First-principles data

We ran HSE on a (001) slab of AlGaInSb₃ (Imm2, #44) (terminated by a half layer of In over Sb and Ga, from the bulk band edges) and found that its surface electron affinity is 3.55 eV.
When C₆H₁₄ClEuN₁₀O₇ (P1̄, #2) is calculated with r2SCAN+rVV10, the average QTAIM atomic volume of Eu is 14.5 Å^3, the average QTAIM atomic volume of C is 6.0 Å^3, the average QTAIM atomic volume of O is 16.2 Å^3, the average QTAIM atomic volume of N is 13.3 Å^3, the average QTAIM atomic volume of H is 3.4 Å^3 and the average QTAIM atomic volume of Cl is 32.8 Å^3.
We ran r2SCAN+rVV10 on Sr2ZnBiP (P21/m) and found that its averaged Sr self-IFC is 64 N/m, its averaged Zn self-IFC is 95 N/m, its averaged Bi self-IFC is 76 N/m and its averaged P self-IFC is 122 N/m.
We ran r²SCAN on GaAu₂RhBa₈ (Cmmm, #65) and found that its N(EF) including spin-orbit coupling is 0.81 per eV per atom.
We ran r2SCAN with spin–orbit coupling on MgCu₂Se₂ (R3̄m, #166) (remark: The undoped crystal's own electrons and holes change the coefficient by 10 μV/K or more up to 10¹⁸ per cm³ at 600 K and up to 10¹⁹ at 900 K, and the second set's often at heavier doping and lower temperature too. Those values, of which some even have their sign reversed, hang on the gap, and on giving electrons and holes the same relaxation time. r2SCAN usually makes a gap too narrow. HSE06 gives these bands a gap of 1.27 eV) and found that its Seebeck coefficient at zero doping and T = 600 K is -436 μV/K and its Seebeck coefficient at zero doping and T = 900 K is -274 μV/K.
When SnGe₂SSe₂ (P3m1, #156) is calculated with GGA-PBEsol, the cell volume per atom is 22.4 Å³/atom.
We ran r²SCAN on La3IrAu (Cmcm) and found that its bandwidth of hyperbolic dispersion is 0.00 eV and its ⟨ε2^inter⟩ (800–2500 nm) is 42.
When SnTlKBr₆ (P3̄1c, #163) is calculated with r2SCAN+rVV10, the hull distance is 79 meV per atom, the energy of cohesion is 2.79 eV/atom, the density ρ is 4.27 g/cm3 and the formation energy E_f calculated with spin–orbit coupling (SOC) is -1.029 eV/atom.
When Au₅Pd₅Y₂ (C2/m, #12) is calculated with r²SCAN, the N(EF) including spin-orbit coupling is 0.28 per eV per atom.
We ran r2SCAN, against HSE06's band edges on boron on the silicon site in SiTe₂ (I4̄, #82) and found that its acceptor ionisation energy (EA − EV) is 0.83 eV and its distance of the deepest charge transition level from the closer band edge is 0.83 eV.
We ran r²SCAN on LuNaSiO₄ (Pnma, #62) (temp. 300 K) and found that its upper cut-off frequency enclosing 50% of the integrated spectral thermal conductivity κ(ω) is 58 cm-1 and its upper cut-off frequency enclosing 90% of the integrated spectral thermal conductivity κ(ω) is 143 cm-1.
When K on Ba's site in BaGaSnH (P3m1) (in equilibrium with the phases into which the crystal would decompose) is calculated with r2SCAN with HSE06 band edges, the formation energy (EF = Eg/2) is 0.54 eV.
We ran r²SCAN on InZnMn₂ (P4/mmm, #123) and found that its bare plasma frequency ωpl is 2.68 eV, its root-mean-square Fermi velocity is 3.33 ×10⁵ m/s, its ρλ is 25.2 ×10⁻¹⁶ Ω m², its plasma frequency along the direction where it is lowest is 2.24 eV, its maximum Drude plasma frequency is 3.40 eV and its best-axis ρλ is 15.5 ×10⁻¹⁶ Ω m².
We ran SOGGA on the (010) surface of Ag5Al (Cmmm) (6.0 Å film) and found that its calculated band gap Eg is 0.00 eV.
We ran r²SCAN on the (010) surface of SrLaMgTaO6 (Pc) (ending in O over O and La, from the bulk band edges) and found that its surface electron affinity is 2.09 eV.
When Al₂In₃P₃Sb₂ (Cm, #8) is calculated with PET-OMat-S (machine-learned potential), the cell volume per atom is 27.8 Å³/atom.